We ran r2SCAN+rVV10 on C$_{22}$H$_{24}$N$_2$O$_8$ [P$\bar{1}$] and found that its ΔH$_f$ is -0.37 eV/atom. We ran r2SCAN on TiCr2B4 [Immm] and found that its ΔH$_f$ is -0.67 eV/atom.